Computed values

Ag2BeSiSe4 (No. 82) / DFT-r2SCAN / electron Frohlich coupling 0.366 / electron polaron binding 11 meV / electron polaron mass 0.19 m_e / mean longitudinal polar phonon 31 meV
Sr2InSnSe5 (No. 36), 119Sn nuclear gamma resonance (NGR) spectrum / r2SCAN+rVV10 / isomer shift against CaSnO3 or SnO2 (Sn) 2.79 mm/s / quadrupole splitting (Sn) 0.44 mm/s / field gradient Vzz (Sn) -5.19 ×10²¹ V/m² / field gradient's asymmetry (Sn) 0.33
bilayer with PtTeS on top of MoxW1−xSe2 (x = 0.75) / r2SCAN+rVV10 / binding energy 16.5 meV/Å² / spacing 3.34 Å / interface dipole 0.229 eV
Heusler Ni2TiGa / PBE0 / spin moment of Ni 0.22 μB / spin moment of Ti 0.19 μB
CaMg2As2 (No. 164) / DFT-HSE06 / Young's modulus 95 GPa / shear modulus 39 GPa / bulk modulus 54 GPa / universal index of elastic anisotropy 0.040
CuTeSe (P213) / DFT-r2SCAN / elastic constant (C11) 82.6 GPa / elastic constant (C12) 51.8 GPa / elastic constant (C44) 30.0 GPa
Rb3H3P2O8 (No. 12) / DFT-r2SCAN / mean Bader charge (Rb) 0.90 e / mean Bader charge (H) 0.65 e / mean Bader charge (P) 3.85 e / mean Bader charge (O) -1.54 e
NiAs-type SnCu, scandium replacing tin, on 1 of 16 sublattice sites / DFT-r2SCAN / density of states within about 0.4 eV of the Fermi level 0.338 states/eV per atom
SrCaGa4O8 (No. 44), holes / r2SCAN + spin-orbit coupling / highest power factor over relaxation time (300 K) 8.6 ×10¹⁰ W/(m K² s) / highest power factor over relaxation time (600 K) 9.8 ×10¹⁰ W/(m K² s) / highest power factor over relaxation time (900 K) 10 ×10¹⁰ W/(m K² s)
TbCuSb2 (No. 129) / DFT-r2SCAN / colour CIELAB (L*) 75 / colour CIELAB (a*) 1 / colour CIELAB (b*) 1 / colour CIELAB (C*) 2
ZrAuGa (P-6m2) / PBEsol + spin-orbit coupling / phonon-limited resistivity at 300 K 51.0 μΩ cm
TaMn2Pd9 (No. 123) / DFT-r2SCAN / volume 15.0 Å³ per atom
B2CSe (No. 122) / DFT-PBEsol / elastic constant C13 108.9 GPa / elastic constant C33 408.8 GPa / elastic constant C44 215.4 GPa / Poisson's ratio (Hill average) 0.147 / longitudinal speed of sound in a polycrystal 9.628 km/s / transverse speed of sound in a polycrystal 6.196 km/s
FeCrO3 (No. 148) / r2SCAN + spin-orbit coupling / orbital moments (spins along c, Cr) -0.028 μB / orbital moments (spins along a, Cr) -0.028 μB
CaPdPtGa2 (No. 129) / DFT-r2SCAN / nearest neighbours (Pt–Ga) 2.47 Å / nearest neighbours (Pd–Ga) 2.51 Å / nearest neighbours (Ca–Pt) 3.20 Å
RbCdBiI6 (No. 149), under 3 GPa / r2SCAN+D3(BJ)-ATM / mean electronic relative permittivity 4.762 / long-wavelength refractive index (mean over directions) 2.182 / birefringence (extraordinary less ordinary index) -0.138